Calculated properties

MgZn$_{5}$S$_{3}$Te$_{3}$ [P3m1]
functional: PBEsol
remark: doubtful: the gap is so narrow that the bands may be crossed or inverted
calculated band gap: 0.12 eV

orthorhombic CaAg(111)/wurtzite-derived Mg$_{2}$PN$_{3}$(100) interface
functional: r2SCAN+rVV10
shortest distance across: 2.32 Å
interface dipole: 1.45 eV

Na2Ni3O5 [P-1]
functional: Meep, on r2SCAN+U with the gap of HSE06
wire-grid extinction ratio at 248 nm: 25.4 dB
wire-grid transmittance at 248 nm: 47 %

Ca$_{2}$In$_{2}$S$_{5}$, 2D slab, 2L, θ = 180°, S atop S
functional: TASK
electron affinity: 3.89 eV